## CaIn5O8 (space group No. 216)
DFT (r2SCAN) results
V/N: 14.2 A^3/atom

## BaTiO3 (space group Pm-3m), at 12 GPa
DFT (PBEsol) results
calculated band gap: 1.91 eV
measured: BaTiO3 (Pm-3m) at ambient pressure: band gap 3.41 eV (thermal gap from high-temperature equilibrium conductivity (above 600 C), conductivity minimum vs PO2)

## ZnNbF6 (space group P312), at 5 GPa
DFT (PBEsol) results
frequency of the lowest Γ-point optical mode (negative values denote imaginary frequencies): 109.8 cm⁻¹

## vacancy-ordered double perovskite Rb2PdCl6, calculated at 300 K
r²SCAN+rVV10 results
50% thermal conductivity accumulation frequency: 39 cm⁻¹
90% thermal conductivity accumulation frequency: 66 cm⁻¹

## La2Zn5Al3 (space group No. 115)
DFT (PBEsol) results
V/N: 19.4 A^3/atom

## VIr3 in contact with ZnO(10-10)
DFT (r2SCAN) results
interfacial energy σ: 2.29 J m⁻²

## KNaMgH4 (space group Cmcm)
r²SCAN shifted to the HSE06 gap results
long-wavelength limit of the optical refractive index n_∞: 1.72
electronic part of the relative permittivity (ε_el): 2.95
refractive index at 589 nm: 1.76
birefringence Δn at long wavelengths: 0.002
optical anisotropy Δn (589 nm): 0.004
Abbe no.: 21

## K2AuH5 (space group No. 107)
PBEsol+D3 results
directional harmonic mean hole mass ⟨1/m_h*⟩⁻¹: 2.119 m_e
VRH shear modulus G: 8.10 GPa
Hill Young's modulus E_H: 20.87 GPa
elastic tensor component C11: 25.29 GPa
elastic tensor component C12: 12.13 GPa

## ScTiFe4(1 1 1) surface (space group No. 216), terminated by 3 Fe, with Ti beneath and, on the other side, Sc-terminated, with Fe beneath
DFT (r2SCAN) results
average surface energy: 2.33 J m⁻²
average tensile surface stress (τ_11 + τ_22)/2: 1.3 N/m

## NaCu3MnS4 (space group No. 215)
DFT (r2SCAN) results
interband imaginary permittivity ε″ at 0.5 eV: 22
interband imaginary permittivity ε″ at 0.75 eV: 5.6
interband imaginary permittivity ε″ at 1 eV: 5.2
interband imaginary permittivity ε″ at 1.25 eV: 2.7
interband imaginary permittivity ε″ at 1.5 eV: 0.97
interband imaginary permittivity ε″ at 2 eV: 2.1

## film of cubic SrO(100) on rhombohedral SbI3(10-11)
r²SCAN+rVV10 results
work of separation: 0.277 J m⁻²
shortest interatomic distance across the interface: 2.93 Å
potential step due to the interface dipole: -0.749 eV

## PrRu4Sb12(2 1 1) surface (space group No. 204), terminated by Ru (out of PrRu2), with Sb beneath
DFT (r2SCAN) results
workfunction: 4.48 eV